DFT-PBEsol predicts that PbSi3Ge4 (P3m1) has a volume of the conventional unit cell of 188.2 Å³ and a number of atoms in the cell of 8. DFT-PBE gives NiMn₃Te₄ (#12) a volume of the conventional unit cell of 347.5 Å³, a number of atoms in the cell of 16 and a volume per atom of 21.72 Å³.